Formula; Symmetry; Case; Theory; Remark; Result
PbYAgF6; P-31c; -; r2SCAN; -; "ΔE_hull 123 meV per atom; atomisation energy per atom 4.68 eV per atom; density 5.35 g/cc; energy of formation including the spin-orbit interaction -2.955 eV per atom"
tetragonal MgBeSe2; I-42d, tetragonal; Mg-site vacancy; r2SCAN with HSE06 band edges; further charges may be stable; "charge-state transition level (2+/0) referenced to the VBM 0.71 eV; charge-state transition level (2+/0) under the CBM 2.94 eV; charge-state transition level (-/2-) referenced to the VBM 1.79 eV; charge-state transition level (-/2-) under the CBM 1.86 eV"
trigonal La6Al2GeS14; P3, trigonal; temperature: 300 K; r2SCAN; -; "median heat-carrier MFP 54 nm; κ-weighted median phonon speed 2.5 km/s; median lifetime of the phonons responsible for heat conduction 16 ps"
monoclinic HgGeBr4; P21/m, monoclinic; non-spin-polarized; r2SCAN+rVV10; -; formation energy -0.59 eV per atom
monoclinic In3AlPNSb2; Pm, monoclinic; -; r2SCAN; -; "density 5.483 g/cc; mean NN distance 2.343 Å; lattice constant a 5.730 Å; b lattice parameter 4.118 Å; length of lattice vector c 8.471 Å; ∠(a, c) of the conventional cell 91.03 deg"
rhombohedral Y4PdAg2Ga; R-3m, rhombohedral; -; r2SCAN; -; "imaginary part of the interband dielectric function at 3 eV 11; imaginary part of the interband dielectric function at 5 eV 6.8"
orthorhombic LiSrSb; Pnma, orthorhombic; temperature: 600 K; r2SCAN+rVV10; -; "ω at 50% κph accumulation (100 nm grains) 58 cm-1; ω at 90% κph accumulation (100 nm grains) 98 cm-1"
Ba2HfSe4; I4/mmm; +1% biaxial strain in the (001) plane; HSE06; -; lowest Γ-point phonon frequency excluding acoustic modes (imaginary reported as negative) 12.47 cm-1